- Y$_4$PTe$_3$ (No. 139): r²SCAN+rVV10 first-neighbor distance r(Y–P) 2.70 Å, first-neighbor distance r(Y–Te) 3.01 Å
- ordered SnHf$_{0.5}$Zr$_{0.5}$S$_3$ (No. 26): HSE06 hybrid DFT calculated band gap 1.71 eV